First-principles data

Task: estimate the DFT (LDA) result for a Hg_Al center in Ga3AlAs4 (Pm-3m) (on 1 of 4 sublattice sites) (remark: doubtful: it includes the strain energy of another functional's geometry).
Answer: substitution energy 1.00 eV

Task: estimate the DFT (LDA) result for an In_Ag center (site 1 of 2) in dhcp Ag (on 1 of 36 sublattice sites) (remark: doubtful).
Answer: substitution energy -0.60 eV

Q: What does PW91 give for a Cl_C center in 2H-SiC (on 1 of 18 sublattice sites) (remark: doubtful: it includes the strain energy of another functional's geometry)?
A: The substitution energy is 6.65 eV.

Q: What does DFT (PBEsol) give for Au substituting for Pt in PtI2 (P-1) (1 in 12)?
A: The substitution energy is 0.46 eV.

Q: What does SevenNet-0 (machine-learned potential) give for a H_F center (next to 3 Sn and 1 Sr) in SnSrF4 (R-3m) (on 1 of 16 sublattice sites)?
A: The substitution energy is 4.53 eV.

Q: What does SevenNet-0 (machine-learned potential) give for a C_As center in InGaAsSb (R3m) (on 1 of 7 sublattice sites)?
A: The substitution energy is 3.06 eV.

Q: What does MACE-MPA-0 (machine-learned potential) give for In substituting for Ga in wurtzite GaN (P63mc) (1 in 18)?
A: The substitution energy is 1.38 eV.

Q: What does vdW-DF2 give for an As_Se center (site 1 of 2) in Ge4SSe2Te (R3m) (on 1 of 8 sublattice sites) (remark: doubtful: it includes the strain energy of another functional's geometry)?
A: The substitution energy is 1.59 eV.

Q: What does DFT (PBEsol) give for a P_N center in B1 HfN (on 1 of 16 sublattice sites) (remark: doubtful: it includes the strain energy of another functional's geometry)?
A: The substitution energy is 3.78 eV.

Q: What does SevenNet-l3i5 (machine-learned potential) give for a Sb_Ge center (next to 1 Ge and 3 Si) in Ge3Si3C2 (P3m1) (on 1 of 12 sublattice sites) (remark: doubtful: it relaxed to a cell whose proportions differ from the given one's by over 8%)?
A: The substitution energy is 0.76 eV.

Task: estimate the PBE+D3 result for an Ag_Si center in GeSiO4 (Cmmm) (on 1 of 4 sublattice sites).
Answer: substitution energy 9.62 eV

Task: estimate the DFT (PBEsol) result for a La_Hf center (site 1 of 2) in SnZrHf2O8 (Pmmm) (on 1 of 4 sublattice sites).
Answer: substitution energy 3.96 eV

Q: What does DFT (r2SCAN) give for an As_Ge center in 2H-SiGe (on 1 of 18 sublattice sites)?
A: The substitution energy is 0.64 eV.

Task: estimate the PET-OMat-S (machine-learned potential) result for a Sn_Sb center in TiSb2 (I4/mcm) (on 1 of 16 sublattice sites).
Answer: substitution energy 0.16 eV

Q: What does LAK give for Pb substituting for Ti in rock-salt TiN (Fm-3m) (1 in 16) (remark: doubtful: it includes the strain energy of another functional's geometry)?
A: The substitution energy is 9.04 eV.

Q: What does DFT (LDA) give for a Sb_Se center in 2H-WSSe (on 1 of 8 sublattice sites) (remark: doubtful: it includes the strain energy of another functional's geometry)?
A: The substitution energy is 2.18 eV.

Q: What does MACE-MPA-0+D3(BJ) (machine-learned potential) give for an Al_Zn center (site 2 of 2) in Zn2MgO3 (R3) (on 1 of 8 sublattice sites)?
A: The substitution energy is -2.69 eV.

Q: What does DFT (LDA) give for a Se_Br center in Sn2RbAsBr2 (P-6m2) (on 1 of 8 sublattice sites) (remark: doubtful: it includes the strain energy of another functional's geometry)?
A: The substitution energy is 1.59 eV.

Q: What does DFT (PBE) give for a Cl_C center in TaHfC2 (R-3m) (on 1 of 14 sublattice sites)?
A: The substitution energy is 2.26 eV.

Task: estimate the MACE-MPA-0 (machine-learned potential) result for an In_Sn center in SnSi7 (P-43m) (on 1 of 4 sublattice sites).
Answer: substitution energy 0.45 eV

Q: What does SevenNet-0 (machine-learned potential) give for an As_Se center in Al4SeS3 (P3m1) (on 1 of 4 sublattice sites) (remark: doubtful: it includes the strain energy of another functional's geometry)?
A: The substitution energy is 1.83 eV.

Q: What does AM05 give for a Pt_Ni center in NiCoGeSi3 (R3m) (on 1 of 4 sublattice sites) (remark: doubtful: it includes the strain energy of another functional's geometry)?
A: The substitution energy is 0.04 eV.

Task: estimate the DFT (r2SCAN) result for a Sb_S center in Cd3SSe2 (P-3m1) (on 1 of 4 sublattice sites).
Answer: substitution energy 2.40 eV

Q: What does DFT (LDA) give for a Cd_Al center (next to 3 As and 1 P) in Al2PAs (R3m) (on 1 of 14 sublattice sites) (remark: doubtful: it includes the strain energy of another functional's geometry)?
A: The substitution energy is 1.92 eV.

Task: estimate the SevenNet-l3i5 (machine-learned potential) result for B substituting for S in Pb2TeS (R-3m) (1 in 7).
Answer: substitution energy 4.49 eV

Task: estimate the PBE+D3 result for a Cd_Li center in In2AgLiTe4 (I-4) (on 1 of 4 sublattice sites) (remark: doubtful: it includes the strain energy of another functional's geometry).
Answer: substitution energy 1.83 eV

Q: What does PET-OMAD-S (machine-learned potential) give for Ge substituting for Al (site 2 of 2) in ScAlN2 (C2/m) (1 in 6)?
A: The substitution energy is 3.39 eV.

Q: What does DFT (PBEsol) give for a Si_Sb center in FeSb (Cmcm) (on 1 of 16 sublattice sites)?
A: The substitution energy is 0.04 eV.

Task: estimate the optB88-vdW result for a Pb_Al center in rock salt AlN (on 1 of 27 sublattice sites) (remark: doubtful: it includes the strain energy of another functional's geometry).
Answer: substitution energy 10.13 eV

Task: estimate the PBEsol+D3(BJ) result for Al substituting for Zn in Mg3ZnS4 (Pm-3m) (1 in 4) (remark: doubtful).
Answer: substitution energy -0.96 eV

Task: estimate the PET-MAD-S 1.6 (machine-learned potential) result for a P_Sn center in SnGe5Si2 (P3m1) (on 1 of 4 sublattice sites).
Answer: substitution energy 0.05 eV

Q: What does DFT (r2SCAN) give for a Cu_Mg center in AuAg3Mg4 (Im-3m) (on 1 of 16 sublattice sites) (remark: doubtful)?
A: The substitution energy is 0.90 eV.